Formula, Space group, Case, Theory, Remark, Result, observed
La3Au2, No. 127, -, r2SCAN+SOC, -, energy of formation -0.74 eV per atom, -
Hf3Sn, No. 194, (20-21) facet, r2SCAN+rVV10, -, surface energy 1.89 J/m², -
TaMoS3Te, P2/m, "sheet, 1 layer", PET-MAD-S 1.6 (machine-learned potential), doubtful: it includes the strain energy of another functional's geometry, energy of formation -0.90 eV per atom, -
orthorhombic CaMnO3(010) with a cubic ZnS(100) overlayer, -, -, r2SCAN+rVV10 with HSE06 band edges, -, valence offset (film less substrate) 1.12 eV; conduction offset (film less substrate) 2.61 eV, -
Tl(0001) on a Li2O(111) substrate, -, -, r2SCAN+rVV10, -, spacing 2.82 Å, -
Y2NS, No. 166, -, r²SCAN, -, volume 17.7 Å³ per atom, -
Pt4NbW3, No. 139, -, optPBE-vdW, -, volume 15.9 Å³ per atom, -
MgYAuAg, F-43m, "(110) surface, 7.3 Å film", HSE12+SOC, -, work function 3.32 eV, -
Ba4TiP4, P-43n, -, r2SCAN+rVV10, -, nearest neighbours (Ti–P) 2.39 Å; nearest neighbours (Ba–P) 3.25 Å, -
TaOsP, No. 189, -, BLYP, -, density of states within about 0.2 eV of the Fermi level 0.791 states/eV per atom, -
Pd2AgSn, Fm-3m, -, r²SCAN, -, density of states within about 0.4 eV of the Fermi level 0.371 states/eV per atom, -
Ca2In2O5, No. 62, -, r²SCAN, -, mean Bader basin volume (Ca) 12.0 Å³; mean Bader basin volume (In) 13.4 Å³; mean Bader basin volume (O) 15.4 Å³, -
MgTiIrGa, No. 216, +2% [111] uniaxial strain, SevenNet-l3i5 (machine-learned potential), -, "energy relative to the unstrained cell 4.021 meV/atom; uniaxial stress, positive in tension 4.206 GPa", -
Ca2Co3Ir2B4, Fmmm, -, r²SCAN, -, plasma frequency 2.98 eV; rms Fermi velocity 2.77 ×10⁵ m/s; resistivity times mean free path 17.5 ×10⁻¹⁶ Ω m²; lowest plasma frequency 2.62 eV; highest plasma frequency 3.54 eV; resistivity times mean free path along best axis 13.4 ×10⁻¹⁶ Ω m², -
Mg8Zn2In, C2/m, -, r²SCAN, -, quadrupole coupling size (In) 100 MHz; highest NQR line (In) 16.5 MHz, -
Ag2SiSn, No. 123, -, HISS, doubtful, mean Fermi velocity 12.21 10⁵ m/s, -
Hg0.486Mg0.514Te, No. 216, random mixed crystal, HSE, -, calculated band gap with spin-orbit coupling 1.22 eV; calculated gap bowing 0.81 eV, -
YNbN2, No. 156, "P3m1-ordered, unlike-pair fraction 12%", r²SCAN, -, energy of formation -1.48 eV per atom, -
ZnMoSe4, No. 13, -, GGA-PBEsol, -, density of states within about 0.4 eV of the Fermi level 0.505 states/eV per atom, -
Be3Hg3SeTe5, No. 156, -, HSE, -, volume 27.6 Å³ per atom, -
SbSe2, No. 12, -, r2SCAN+rVV10, -, mean Bader basin volume (Sb) 24.5 Å³; mean Bader basin volume (Se) 28.9 Å³, -
La3IrGa3Si2, P-62m, -, r²SCAN, -, plasma frequency 2.62 eV; rms Fermi velocity 4.62 ×10⁵ m/s; resistivity times mean free path 34.0 ×10⁻¹⁶ Ω m²; lowest plasma frequency 2.29 eV; highest plasma frequency 3.16 eV; resistivity times mean free path along best axis 21.3 ×10⁻¹⁶ Ω m², -
lead carbonate, No. 155, -, HSE06+BSE, -, binding energy of the lowest direct exciton 0.685 eV; energy of the lowest bright exciton 4.200 eV; refractive index at 589 nm with excitons 2.156, "PbCO3 (cerussite, Pnma): refractive index = 2.08 (at 589 nm, single value)"
PdZr2Te4, No. 12, -, r2SCAN+rVV10, -, colour CIELAB (L*) 69; colour CIELAB (a*) 0.00; colour CIELAB (b*) 6; colour CIELAB (C*) 6, -